DFT results

formula & space group & system & method & remark & result \\
\hline
Ni9S8 & C222 & - & r2SCAN meta-GGA & - & nickel 3d occupation number per atom 8.7; occupied Ni 3d band centre relative to E$_{F}$ -2.37 eV; sulfur 3p occupation number per atom 4.6; occupied S 3p band centre relative to E$_{F}$ -5.23 eV \\
ζ′-Au$_{5}$Sn(10$\bar{1}$0) surface & - & film thickness 8.8 Å & optPBE-vdW & doubtful: it includes the strain energy of another functional's geometry & specific surface energy 0.79 J m-2 \\
FeSi2 & Cmce & +1.5% biaxial strain in the (100) plane & GLLB-SC & - & average electron effective mass 3.89 m_0 \\
HgCdTeSe & R3m & - & r2SCAN meta-GGA & - & average volume per atom 32.2 Å^3/atom \\
orthorhombic IrO$_{7}$Sc$_{3}$ & C222$_{1}$ & - & HSE06 hybrid DFT & - & size of the largest magnetic moment inside any iridium atomic sphere 0.91 μB; size of the largest magnetic moment inside any oxygen atomic sphere 0.15 μB \\
orthorhombic B$_{2}$BaO$_{13}$S$_{3}$ & Pnma & at a temperature of 300 K & r2SCAN meta-GGA & - & median speed of heat-carrying phonons along the lowest-κ direction 1.7 km/s \\
Pd6AuGa2 & Fmmm & - & r2SCAN meta-GGA & - & CIE 1976 lightness 81; colour parameter a* 1; CIE 1976 b* coordinate 6; CIELAB chroma 6 \\
pyrochlore samarium stannate & - & - & r2SCAN meta-GGA & - & modulus of rigidity (G) 99 GPa; Young modulus 251 GPa \\